Computed values

| Formula | Symmetry | Theory | Stiffness matrix element C<sub>11</sub> [GPa] | Stiffness matrix element C<sub>12</sub> [GPa] | Stiffness matrix element C<sub>13</sub> [GPa] | Stiffness matrix element C<sub>33</sub> [GPa] | Stiffness matrix element C<sub>44</sub> [GPa] |
|---|---|---|---|---|---|---|---|
| Zr2Mn3Al | P63/mmc | r2SCAN | 199 | 28.9 | 36.1 | 208 | 70.8 |